DFT results

| Compound | Symmetry | Method | Remark | Result |
|---|---|---|---|---|
| CoCrO₄H₂ | P-3m1 | r2SCAN+rVV10 | - | total spin moment 0.00 μB/formula unit |
| La₆PtBi₂ | P-62m | r2SCAN+rVV10 | - | total magnetic moment 1.0 μB/formula unit |
| Bi₂AlCrO₆ | Pc | r2SCAN+U | - | net magnetic moment 0.00 μB per formula unit |
| V2Ga | P4/nmm | r²SCAN | - | net moment m per formula unit 1.05 Bohr magnetons |
| GeAs | P-1 | r²SCAN | - | net moment 0.00 μB/formula unit |
| TiRu₃O₆ | P-1 | r2SCAN+U | - | net magnetic moment 0.03 μB/formula unit |
| Sc2NiSi3 | Amm2 | r²SCAN | - | total magnetic moment 0.00 μB/formula unit |
| shandite-type Co₃Sn₂S₂ | - | B3LYP | - | total spin moment 3.00 μB/formula unit |
| A-site-ordered perovskite BaLaCo₂O₆ | - | GGA-PBE | doubtful | magnetic moment 4.39 μB per formula unit |
| type-I clathrate Ba₄Si₂₃ | - | r²SCAN | - | net moment m per formula unit 0.00 Bohr magnetons |
| LiBa₂(BO₃)F₂ | P-42₁m | r²SCAN | - | total magnetic moment 0.00 μB/formula unit |
| Mg₄Te₃Se | Pmm2 | r2SCAN+rVV10 | - | magnetic moment 0.00 μB per formula unit |
| Ca₁₂La₃SmO₁₄ | P4mm | r²SCAN | 4f moments left out | net magnetic moment 1.29 μB per formula unit |
| NbVPd₂ | P4/mmm | r²SCAN | - | net magnetic moment 0.00 μB per formula unit |
| SrCa₂BiN₃ | C2/m | HSE | - | total spin moment 0.00 μB per formula unit |
| UIn | P4/mmm | optB88-vdW | doubtful; another spin order may be lower | magnetic moment per formula unit 1.66 μB |